We ran PET-OMat-S (machine-learned potential) on MoRuTi₂ [Fm-3m, no. 225] and found that its GH is 57.04 GPa, its aggregate Young's modulus Y (VRH) is 155.3 GPa, its stiffness matrix element C11 is 304.3 GPa, its stiffness matrix element C12 is 127.7 GPa, its stiffness matrix element C44 is 42.27 GPa and its Poisson's ratio from the Hill-averaged bulk and shear moduli is 0.361.
We ran DFT-PBEsol on CdS₃TeZn₃ [P3m1, no. 156] and found that its GH is 25.06 GPa, its aggregate Young's modulus Y (VRH) is 66.44 GPa, its stiffness matrix element C11 is 97.01 GPa, its stiffness matrix element C12 is 47.12 GPa and its stiffness matrix element C13 is 40.76 GPa.
When LaRuZn4 [F-43m] is calculated with PET-OMAD-S (machine-learned potential), the GH is 26.24 GPa, the aggregate Young's modulus Y (VRH) is 72.80 GPa, the stiffness matrix element C11 is 151.2 GPa, the stiffness matrix element C12 is 85.77 GPa, the stiffness matrix element C44 is 22.62 GPa and the Poisson's ratio from the Hill-averaged bulk and shear moduli is 0.387.
When Pb₈SSeTe₆ [P-1, no. 2] is calculated with DFT (LDA), the GH is 31.17 GPa, the aggregate Young's modulus Y (VRH) is 77.81 GPa, the maximum phonon frequency at Γ (simulation cell) is 152.7 cm-1, the ΔH_mix relative to Pb₄STe₃ (C2/m) and Pb₄SeTe₃ (C2/m) is 0.632 meV/atom, the Poisson's ratio from the Hill-averaged bulk and shear moduli is 0.248 and the polycrystalline longitudinal sound velocity is 3.277 km s⁻¹.
We ran DFT-r2SCAN on AsGaInP [P222₁, no. 17] and found that its GH is 39.93 GPa, its aggregate Young's modulus Y (VRH) is 100.7 GPa, its Poisson's ratio from the Hill-averaged bulk and shear moduli is 0.261, its theoretical Vickers hardness (Hv, empirical model) is 6.029 GPa, its polycrystalline longitudinal sound velocity is 4.976 km s⁻¹ and its transverse elastic wave velocity in the polycrystal is 2.829 km s⁻¹.
We ran PET-OMAD-S (machine-learned potential) on CaSr3S4 [P4/mmm] and found that its GH is 33.77 GPa, its aggregate Young's modulus Y (VRH) is 83.65 GPa, its stiffness matrix element C11 is 95.79 GPa, its stiffness matrix element C12 is 44.72 GPa, its stiffness matrix element C13 is 19.34 GPa and its stiffness matrix element C33 is 121.5 GPa.
We ran PET-OMAD-S (machine-learned potential) on B₂Rh₂Y [Fddd, no. 70] and found that its GH is 24.34 GPa, its aggregate Young's modulus Y (VRH) is 69.86 GPa, its Poisson's ratio from the Hill-averaged bulk and shear moduli is 0.435, its polycrystalline longitudinal sound velocity is 5.302 km s⁻¹, its transverse elastic wave velocity in the polycrystal is 1.798 km s⁻¹ and its Debye temperature derived from elastic moduli is 252.9 K.
We ran DFT-r2SCAN on zinc blende Si₀.₅Ge₀.₅ [F-43m, no. 216] (at 6 gigapascals) and found that its GH is 67.75 GPa, its aggregate Young's modulus Y (VRH) is 168.6 GPa, its stiffness matrix element C11 is 175.3 GPa, its stiffness matrix element C12 is 76.89 GPa and its stiffness matrix element C44 is 83.90 GPa.
We ran PET-OMat-S+D3(BJ) (machine-learned potential) on TiSn3SSe7 [P3m1] and found that its GH is 18.41 GPa, its aggregate Young's modulus Y (VRH) is 46.74 GPa, its stiffness matrix element C11 is 104.0 GPa, its stiffness matrix element C12 is 30.45 GPa, its stiffness matrix element C13 is 17.08 GPa and its stiffness matrix element C33 is 29.17 GPa.
When As₄Ga₂In₃P [R3m, no. 160] is calculated with PET-OMAD-S (machine-learned potential), the GH is 29.39 GPa, the aggregate Young's modulus Y (VRH) is 75.61 GPa, the stiffness matrix element C11 is 103.1 GPa, the stiffness matrix element C12 is 38.29 GPa, the stiffness matrix element C13 is 33.00 GPa and the stiffness matrix element C33 is 116.3 GPa.
When CuLa₄Mg [P4/mmm, no. 123] is calculated with PET-MAD-S 1.6 (machine-learned potential) (remark: doubtful: it relaxed to a cell whose proportions differ from the given one's by over 8%), the GH is 9.66 GPa, the aggregate Young's modulus Y (VRH) is 26.26 GPa, the stiffness matrix element C11 is 40.20 GPa, the stiffness matrix element C12 is 23.56 GPa, the stiffness matrix element C13 is 29.29 GPa and the stiffness matrix element C33 is 34.45 GPa.
We ran DFT-r2SCAN on SiN [Pnnm] and found that its GH is 93.99 GPa, its aggregate Young's modulus Y (VRH) is 238.0 GPa, its Poisson's ratio from the Hill-averaged bulk and shear moduli is 0.266, its polycrystalline longitudinal sound velocity is 10.25 km s⁻¹ and its transverse elastic wave velocity in the polycrystal is 5.787 km s⁻¹.
We ran SevenNet-l3i5 (machine-learned potential) on SrLaAg2Ga2 [P-3m1] and found that its GH is 17.88 GPa, its aggregate Young's modulus Y (VRH) is 47.27 GPa, its stiffness matrix element C11 is 94.81 GPa, its stiffness matrix element C12 is 48.37 GPa, its stiffness matrix element C13 is 31.04 GPa and its stiffness matrix element C33 is 40.23 GPa.
When Al₇As₃P₂Sb₂ [Cm, no. 8] is calculated with PET-OMat-S (machine-learned potential), the GH is 37.57 GPa, the aggregate Young's modulus Y (VRH) is 94.28 GPa, the Poisson's ratio from the Hill-averaged bulk and shear moduli is 0.255, the theoretical Vickers hardness (Hv, empirical model) is 5.673 GPa, the polycrystalline longitudinal sound velocity is 5.718 km s⁻¹ and the transverse elastic wave velocity in the polycrystal is 3.281 km s⁻¹.
When InV₂Zn₅ [C222, no. 21] is calculated with PET-OMat-S (machine-learned potential), the GH is 14.57 GPa, the aggregate Young's modulus Y (VRH) is 40.99 GPa, the Poisson's ratio from the Hill-averaged bulk and shear moduli is 0.407, the polycrystalline longitudinal sound velocity is 3.618 km s⁻¹, the transverse elastic wave velocity in the polycrystal is 1.435 km s⁻¹ and the Debye temperature derived from elastic moduli is 192.3 K.
When TiSn3S4Te4 [C2] is calculated with PET-MAD-S 1.6 (machine-learned potential), the GH is 13.73 GPa, the aggregate Young's modulus Y (VRH) is 36.59 GPa, the Poisson's ratio from the Hill-averaged bulk and shear moduli is 0.332, the polycrystalline longitudinal sound velocity is 3.236 km s⁻¹, the transverse elastic wave velocity in the polycrystal is 1.623 km s⁻¹ and the Debye temperature derived from elastic moduli is 179.2 K.
When AgNa2Cl3 [P-3m1] (on the lattice of KNa2Cl3) is calculated with DFT (LDA), the GH is 10.07 GPa, the aggregate Young's modulus Y (VRH) is 26.06 GPa, the stiffness matrix element C11 is 35.22 GPa, the stiffness matrix element C12 is 14.74 GPa and the stiffness matrix element C13 is 13.78 GPa.
When CdHg₃Se₃Te [R3m, no. 160] is calculated with DFT-PBEsol, the GH is 14.07 GPa, the aggregate Young's modulus Y (VRH) is 38.49 GPa, the stiffness matrix element C11 is 71.29 GPa, the stiffness matrix element C12 is 38.27 GPa, the stiffness matrix element C13 is 34.84 GPa and the stiffness matrix element C33 is 77.11 GPa.
When BiIn₂S₆Sb [Pm, no. 6] is calculated with DFT-PBEsol, the GH is 13.89 GPa, the aggregate Young's modulus Y (VRH) is 35.27 GPa, the maximum phonon frequency at Γ (simulation cell) is 293.6 cm-1, the ΔH_mix relative to BiInS₃ (P21/m) and SbInS₃ (P21/m) is 0.320 meV/atom, the Poisson's ratio from the Hill-averaged bulk and shear moduli is 0.270 and the polycrystalline longitudinal sound velocity is 2.948 km s⁻¹.
When F₈SrY₂ [C2/m, no. 12] is calculated with PET-MAD-S 1.6 (machine-learned potential), the GH is 32.87 GPa, the aggregate Young's modulus Y (VRH) is 87.90 GPa, the Poisson's ratio from the Hill-averaged bulk and shear moduli is 0.337, the polycrystalline longitudinal sound velocity is 5.297 km s⁻¹, the transverse elastic wave velocity in the polycrystal is 2.626 km s⁻¹ and the Debye temperature derived from elastic moduli is 371.1 K.
We ran PET-OMAD-S (machine-learned potential) on Sn₂Y₃Zr [P-4m2, no. 115] and found that its GH is 32.34 GPa, its aggregate Young's modulus Y (VRH) is 83.12 GPa, its stiffness matrix element C11 is 95.62 GPa, its stiffness matrix element C12 is 56.12 GPa, its stiffness matrix element C13 is 34.86 GPa and its stiffness matrix element C33 is 139.0 GPa.
We ran EAM (force field) on Co₅NiPt₆ [Immm, no. 71] and found that its GH is 64.44 GPa, its aggregate Young's modulus Y (VRH) is 176.9 GPa, its Poisson's ratio from the Hill-averaged bulk and shear moduli is 0.373, its polycrystalline longitudinal sound velocity is 4.397 km s⁻¹, its transverse elastic wave velocity in the polycrystal is 1.981 km s⁻¹ and its Debye temperature derived from elastic moduli is 284.0 K.
When CoFe₅MnNi [Immm, no. 71] is calculated with MEAM (force field), the GH is 70.86 GPa, the aggregate Young's modulus Y (VRH) is 188.3 GPa, the Poisson's ratio from the Hill-averaged bulk and shear moduli is 0.329, the polycrystalline longitudinal sound velocity is 5.884 km s⁻¹, the transverse elastic wave velocity in the polycrystal is 2.974 km s⁻¹ and the Debye temperature derived from elastic moduli is 437.2 K.
When AgMg2AlO4 [I-42m] is calculated with PET-OMat-S (machine-learned potential), the GH is 37.67 GPa, the aggregate Young's modulus Y (VRH) is 101.7 GPa, the stiffness matrix element C11 is 156.2 GPa, the stiffness matrix element C12 is 96.84 GPa, the stiffness matrix element C13 is 100.1 GPa and the stiffness matrix element C33 is 120.8 GPa.
When BaZnHgGa2 [Imm2] is calculated with PET-OMAD-S (machine-learned potential), the GH is 23.40 GPa, the aggregate Young's modulus Y (VRH) is 60.53 GPa, the Poisson's ratio from the Hill-averaged bulk and shear moduli is 0.294, the polycrystalline longitudinal sound velocity is 3.183 km s⁻¹, the transverse elastic wave velocity in the polycrystal is 1.720 km s⁻¹ and the Debye temperature derived from elastic moduli is 201.6 K.
We ran PET-OMat-S (machine-learned potential) on BaGa2Ge2 [I4/mmm] and found that its GH is 11.60 GPa, its aggregate Young's modulus Y (VRH) is 32.08 GPa, its stiffness matrix element C11 is 54.97 GPa, its stiffness matrix element C12 is 37.06 GPa, its stiffness matrix element C13 is 40.81 GPa and its stiffness matrix element C33 is 67.50 GPa.
We ran CHGNet 0.3.0 (machine-learned potential) on BHfRh₃ [Pm-3m, no. 221] and found that its GH is 40.80 GPa, its aggregate Young's modulus Y (VRH) is 115.3 GPa, its stiffness matrix element C11 is 311.9 GPa, its stiffness matrix element C12 is 177.6 GPa, its stiffness matrix element C44 is 28.89 GPa and its Poisson's ratio from the Hill-averaged bulk and shear moduli is 0.413.
When CoNiCu2 [R-3m] is calculated with MACE-MPA-0 (machine-learned potential), the GH is 74.48 GPa, the aggregate Young's modulus Y (VRH) is 194.2 GPa, the stiffness matrix element C11 is 304.8 GPa, the stiffness matrix element C12 is 128.5 GPa, the stiffness matrix element C13 is 80.53 GPa and the stiffness matrix element C33 is 299.1 GPa.
We ran DFT-PBEsol on CdHg3SSeTe2 [Cm] and found that its GH is 13.64 GPa, its aggregate Young's modulus Y (VRH) is 37.35 GPa, its Poisson's ratio from the Hill-averaged bulk and shear moduli is 0.369, its polycrystalline longitudinal sound velocity is 2.990 km s⁻¹, its transverse elastic wave velocity in the polycrystal is 1.362 km s⁻¹ and its Debye temperature derived from elastic moduli is 146.3 K.
We ran PET-OMAD-S (machine-learned potential) on GaSb₄Y₂ [P-4m2, no. 115] and found that its GH is 29.21 GPa, its aggregate Young's modulus Y (VRH) is 74.96 GPa, its stiffness matrix element C11 is 102.9 GPa, its stiffness matrix element C12 is 53.74 GPa, its stiffness matrix element C13 is 44.36 GPa and its stiffness matrix element C33 is 58.16 GPa.
We ran DFT-PBEsol on Cd2SPo [I-42d] and found that its GH is 13.62 GPa, its aggregate Young's modulus Y (VRH) is 37.25 GPa, its stiffness matrix element C11 is 57.98 GPa, its stiffness matrix element C12 is 40.77 GPa, its stiffness matrix element C13 is 41.65 GPa and its stiffness matrix element C33 is 56.45 GPa.
When HfPd6Sn [P4/mmm] is calculated with PET-OMat-S (machine-learned potential), the GH is 70.66 GPa, the aggregate Young's modulus Y (VRH) is 184.4 GPa, the stiffness matrix element C11 is 232.4 GPa, the stiffness matrix element C12 is 121.8 GPa, the stiffness matrix element C13 is 120.8 GPa and the stiffness matrix element C33 is 225.9 GPa.